IrCuGa$_{2}$ intermetallic in No. 123; r2SCAN; cell volume V (4 atoms): 54.24 Å³; volume per atom: 13.56 Å³
ordered TiSnS$_{3.5}$Se$_{0.5}$ in No. 156; PET-OMAD-S+D3(BJ) (machine-learned potential); cell volume: 233.6 Å³; number of atoms in the cell: 12
austenitic GaMnNi$_{2}$; TPSS; unit cell volume (Z = 4): 189.0 Å³
CrNbO4 in Cmmm; MACE-MPA-0 (machine-learned potential); cell volume (12 atoms): 136.1 Å³; volume per atom: 11.34 Å³